At the r2SCAN+rVV10 level, In2BiAs [P-4m2] shows a shear modulus G of 20.5 GPa, a Young's modulus of elasticity of 53.8 GPa, a Poisson's ratio ν of 0.31, a density of 6.51 g/cm³, a bulk modulus of elasticity of 47.0 GPa and a universal anisotropy index A^U of 0.57.
At the DFT (r2SCAN) level, Tb2RuB6 [Pbam] shows a shear modulus G of 187 GPa, a Young's modulus of elasticity of 431 GPa, a Poisson's ratio ν of 0.15, a density of 8.27 g/cm³, a bulk modulus of elasticity of 207 GPa and a universal anisotropy index A^U of 0.07.
According to DFT (r2SCAN), SrPdZnSb2 [P4/nmm] has a shear modulus G of 19.9 GPa, a Young's modulus of elasticity of 54.2 GPa, a Poisson's ratio ν of 0.36, a density of 6.89 g/cm³, a bulk modulus of elasticity of 65.3 GPa and a universal anisotropy index A^U of 0.50.
At the r2SCAN+rVV10 level, Sr2InBi2 [Cmc21] shows a shear modulus G of 15.6 GPa, a Young's modulus of elasticity of 39.7 GPa, a Poisson's ratio ν of 0.27, a density of 6.63 g/cm³, a bulk modulus of elasticity of 26.5 GPa and a universal anisotropy index A^U of 0.57.
According to r2SCAN+rVV10, Cu2BeSiS4 [I-42m] has a shear modulus G of 45 GPa and a Young's modulus of elasticity of 117 GPa.
At the DFT (r2SCAN) level, ZrNbN [P4/nmm] shows a shear modulus G of 104 GPa and a Young's modulus of elasticity of 268 GPa.
At the r2SCAN+U+rVV10 level, CsCrBr3 [C2/c] shows a shear modulus G of 8.1 GPa, a Young's modulus of elasticity of 21.0 GPa, a Poisson's ratio ν of 0.30, a density of 4.47 g/cm³, a bulk modulus of elasticity of 17.6 GPa and a universal anisotropy index A^U of 2.1.
At the r2SCAN+rVV10 level, In4AsP3 [Amm2] shows a shear modulus G of 32.5 GPa, a Young's modulus of elasticity of 84.0 GPa, a Poisson's ratio ν of 0.29, a density of 4.98 g/cm³, a bulk modulus of elasticity of 67.9 GPa and a universal anisotropy index A^U of 0.69.
At the DFT (r2SCAN) level, TaIr2Zn [Pmmm] shows a shear modulus G of 109 GPa, a Young's modulus of elasticity of 287 GPa, a Poisson's ratio ν of 0.32, a density of 17.7 g/cm³, a bulk modulus of elasticity of 261 GPa and a universal anisotropy index A^U of 0.39.
At the DFT (r2SCAN) level, NbMo2N3 [Pmn2_1] shows a shear modulus G of 233 GPa and a Young's modulus of elasticity of 569 GPa.
At the DFT (r2SCAN) level, MgPt2O6 [P-31m] shows a shear modulus G of 67.1 GPa, a Young's modulus of elasticity of 174 GPa, a Poisson's ratio ν of 0.30, a density of 8.57 g/cm³, a bulk modulus of elasticity of 131 GPa and a universal anisotropy index A^U of 0.80.
At the DFT (r2SCAN) level, DyIr3Si2 [Imma] shows a shear modulus G of 115 GPa and a Young's modulus of elasticity of 294 GPa.
According to r2SCAN+rVV10, YScS2 [R-3m] has a shear modulus G of 53 GPa and a Young's modulus of elasticity of 136 GPa.
According to DFT (r2SCAN), EuLu2O4 [Pnma] has a shear modulus G of 75.8 GPa, a Young's modulus of elasticity of 192 GPa, a Poisson's ratio ν of 0.26, a density of 9.77 g/cm³, a bulk modulus of elasticity of 133 GPa and a universal anisotropy index A^U of 0.16.
At the r2SCAN+rVV10 level, C13H9BF2N2S [Cc] shows a shear modulus G of 5.4 GPa, a Young's modulus of elasticity of 13.8 GPa, a Poisson's ratio ν of 0.29, a density of 1.59 g/cm³, a bulk modulus of elasticity of 10.5 GPa and a universal anisotropy index A^U of 1.3.
At the DFT (r2SCAN) level, HfNbSi2As2 [P4mm] shows a shear modulus G of 95.7 GPa, a Young's modulus of elasticity of 236 GPa, a Poisson's ratio ν of 0.23, a density of 7.82 g/cm³, a bulk modulus of elasticity of 146 GPa and a universal anisotropy index A^U of 0.28.
According to DFT (r2SCAN), MgCrSn4 [I4/mcm] has a shear modulus G of 26.3 GPa, a Young's modulus of elasticity of 67.5 GPa, a Poisson's ratio ν of 0.28, a density of 6.56 g/cm³, a bulk modulus of elasticity of 51.9 GPa and a universal anisotropy index A^U of 0.21.
According to DFT (r2SCAN), NaSn2I3Br2 [Cmcm] has a shear modulus G of 5 GPa and a Young's modulus of elasticity of 13 GPa.
At the DFT (r2SCAN) level, VP2 [C2/m] shows a shear modulus G of 130 GPa, a Young's modulus of elasticity of 308 GPa, a Poisson's ratio ν of 0.18, a density of 4.59 g/cm³, a bulk modulus of elasticity of 159 GPa and a universal anisotropy index A^U of 0.24. Experiment gives it a density of 4.557 g/cm³ (X-ray).
According to DFT (r2SCAN), Ta4Mn5Al [P4/mmm] has a shear modulus G of 106 GPa, a Young's modulus of elasticity of 267 GPa, a Poisson's ratio ν of 0.26, a density of 11.8 g/cm³, a bulk modulus of elasticity of 187 GPa and a universal anisotropy index A^U of 0.08.
According to DFT (r2SCAN), La8Cu2Zn [C2/m] has a shear modulus G of 15.5 GPa, a Young's modulus of elasticity of 40.4 GPa, a Poisson's ratio ν of 0.30, a density of 6.52 g/cm³, a bulk modulus of elasticity of 33.1 GPa and a universal anisotropy index A^U of 0.94.
At the r2SCAN+rVV10 level, K2PbO3 [Cmc2_1] shows a shear modulus G of 20 GPa and a Young's modulus of elasticity of 52 GPa.
According to r2SCAN+rVV10, C16H12BrNO [P-1] has a shear modulus G of 4.5 GPa, a Young's modulus of elasticity of 12.1 GPa, a Poisson's ratio ν of 0.34, a density of 1.69 g/cm³, a bulk modulus of elasticity of 11.5 GPa and a universal anisotropy index A^U of 9.9.
At the DFT (r2SCAN) level, Ca2Ni6P3 [P-62m] shows a shear modulus G of 70.2 GPa, a Young's modulus of elasticity of 179 GPa, a Poisson's ratio ν of 0.27, a density of 5.67 g/cm³, a bulk modulus of elasticity of 130 GPa and a universal anisotropy index A^U of 0.02.